Computed values

| crystal | space group | theory | average volume of lithium atoms by Bader partitioning [Å3] | average volume of rhodium atoms by Bader partitioning [Å3] | average volume of iridium atoms by Bader partitioning [Å3] | average volume of oxygen atoms by Bader partitioning [Å3] |
|---|---|---|---|---|---|---|
| Li4RhIrO6 | C2 | r2SCAN | 2.9 | 11.1 | 11.3 | 12.3 |